indium gallium antimonide In₃Ga₂Sb₅ (space group R3m, #160) by PET-OMAD-S (machine-learned potential) → conventional cell volume (hexagonal axes) 964.8 Å³, number of formula units Z 3
lithium titanium oxide Li₈TiO₆ (space group R-3, #148) by PBE → cell volume V (hexagonal axes) 379.6 Å³, number of formula units Z 3
Cd₄S₃Se (space group P3m1, #156) by PBE → conventional cell volume 214.2 Å³, number of formula units Z 1
SnCa₄GeSe₆ (space group C2/m, #12) by LDA → cell volume V 586.7 Å³, number of formula units Z 2
zirconium aluminum carbide Zr₃AlC (space group Cmcm, #63) by r2SCAN → unit cell volume 364.0 Å³, number of atoms in the cell 20
magnesium cadmium lead oxide MgCdPb₂O₄ (space group Pm, #6) by MACE-MPA-0 (machine-learned potential) → unit cell volume 158.2 Å³, number of formula units Z 1, volume per atom 19.78 Å³
beryllium copper lead selenide BeCu₂PbSe₄ (space group I-42m, #121) by PET-OMAD-S (machine-learned potential) → unit cell volume (Z = 2) 346.4 Å³
Dy-Pd-Tl compound DyPdTl (space group P-62m, #189) by r2SCAN → volume of the unit cell (9 atoms) 197.4 Å³, volume per atom 21.93 Å³
A15 Mo3Si (space group Pm-3n) by rev-vdW-DF2 → cell volume (Z = 2) 117.0 Å³, volume per atom 14.62 Å³
LiN3O4·2H2O (space group C2/c) by r2SCAN+rVV10 → conventional cell volume 515.8 Å³, number of formula units Z 4
Ba-Pb compound BaPb (space group Cmcm, #63) by MACE-MPA-0 (machine-learned potential) → cell volume V 340.7 Å³, number of formula units Z 4, volume per atom 42.59 Å³
Zr-Fe-Al compound Zr₃Fe₈Al (space group R3m, #160) by r2SCAN → unit cell volume (hexagonal axes, 36 atoms) 515.2 Å³
NiAgF4 (space group Cmmm) by HSE06 (remark: doubtful: the cells may be in different spin or electronic states, so their differences needn't come from the stated change) → unit cell volume (Z = 2) 162.2 Å³
hexagonal Na3Sb (space group P63/mmc) by rev-vdW-DF2 → unit cell volume 233.3 Å³, number of atoms in the cell 8
strontium calcium manganese phosphide SrCaMn₄P₄ (space group Cmmm, #65) by MACE-MPA-0 (machine-learned potential) (remark: doubtful: it relaxed to a cell whose proportions differ from the given one's by over 8%) → volume of the conventional unit cell 330.4 Å³, number of atoms in the cell 20
Sc2AlN3 (space group Immm) by HSE06 → unit cell volume (12 atoms) 124.9 Å³, volume per atom 10.40 Å³
lithium barium cadmium phosphide Li₂Ba₄Cd₃P₆ (space group Cmcm, #63) by r2SCAN → unit cell volume (60 atoms) 1512 Å³, volume per atom 25.20 Å³
lead magnesium tin sulfide Pb₂MgSn₂S₅ (space group R-3m, #166) by PBEsol → volume of the unit cell (hexagonal axes, 30 atoms) 699.3 Å³
Hf-Ni compound Hf₃Ni (space group P4/mmm, #123) by r2SCAN → volume of the unit cell (4 atoms) 75.24 Å³
palladium germanide Pd₂Ge (space group I4/mmm, #139) by r2SCAN-L → conventional cell volume 101.0 Å³, number of atoms in the cell 6, volume per atom 16.83 Å³
Ge₂ZrNbO₆ (space group Pmm2, #25) by MACE-MPA-0 (machine-learned potential) → unit-cell volume (Z = 1) 143.6 Å³
hafnium selenide Hf₃Se (space group R3m, #160) by r2SCAN → unit cell volume (hexagonal axes) 255.2 Å³, number of atoms in the cell 12
rubidium cobalt oxide RbCoO₂ (space group Pna2₁, #33) by r2SCAN+U → volume of the unit cell 263.2 Å³, number of formula units Z 4
lanthanum nickel silicide LaNiSi (space group Fdd2, #43) by SCAN+rVV10 → volume of the conventional unit cell (24 atoms) 481.2 Å³, volume per atom 20.05 Å³
Y-Ta-Re-Zn compound YTaReZn (space group F-43m, #216) by MACE-MPA-0 (machine-learned potential) → unit-cell volume 285.1 Å³, number of atoms in the cell 16
lithium tin sulfide LiSnS₂ (space group R-3m, #166) by PBEsol → volume of the unit cell (hexagonal axes, Z = 3) 226.5 Å³
Hf2Te4O11Cl2 (space group P-1) by r2SCAN+rVV10 → conventional cell volume 631.9 Å³, number of atoms in the cell 38
LiNa₂ClBr₂ (space group P3m1, #156) by PET-MAD-S 1.6 (machine-learned potential) → cell volume (6 atoms) 137.7 Å³
Cu-Hg-Al compound Cu₅Hg₂Al (space group Fmmm, #69) by HSE06 → unit cell volume 464.0 Å³, number of atoms in the cell 32
ZnO (zinc oxide) (space group P3m1, #156) by Tersoff (force field) → volume of the conventional unit cell (10 atoms) 117.9 Å³, volume per atom 11.79 Å³
niobium palladium telluride Nb₂PdTe₆ (space group P-31m, #162) by r2SCAN+rVV10 → conventional cell volume 250.0 Å³, number of formula units Z 1, volume per atom 27.78 Å³
praseodymium rhenium silicide PrRe₄Si₂ (space group Pnnm, #58) by PBE → unit cell volume 233.4 Å³, number of formula units Z 2